rev-vdW-DF2 gives Nb4B2SnTe in P-6m2 a unit cell volume of 132.3 Å³ and a number of formula units Z of 1.
r2SCAN meta-GGA predicts that La2Cu2Tl in Cmmm has a unit cell volume (Z = 2) of 247.0 Å³.
r2SCAN+rVV10 predicts that Tl4LaY3Te8 in R-3m has a unit cell volume (hexagonal axes) of 1677 Å³, a number of formula units Z of 3 and a volume per atom of 34.93 Å³.
r2SCAN meta-GGA gives KLiBeH4 in P63 a unit cell volume of 172.9 Å³ and a number of formula units Z of 2.